According to r²SCAN, ordered FeAs<sub>0.5</sub>P<sub>0.5</sub> (Pmc2<sub>1</sub>) has a resistivity times mean free path along worst axis of 164 ×10⁻¹⁶ Ω m². According to r2SCAN + spin-orbit coupling, hole transport in ordered Ga<sub>0.875</sub>Al<sub>0.125</sub>Sb (F-43m) (remark: The undoped crystal's own electrons and holes change the coefficient by 10 μV/K or more up to 10¹⁸ per cm³ at 600 K and up to 10¹⁹ at 900 K, and the second set's often at heavier doping and lower temperature too. Those values, of which some even have their sign reversed, hang on the gap, and on giving electrons and holes the same relaxation time. r2SCAN usually makes a gap too narrow. HSE06 gives these bands a gap of 0.76 eV) has a highest power factor over relaxation time (300 K) of 4.7 ×10¹⁰ W/(m K² s), a highest power factor over relaxation time (600 K) of 18 ×10¹⁰ W/(m K² s) and a highest power factor over relaxation time (900 K) of 35 ×10¹⁰ W/(m K² s).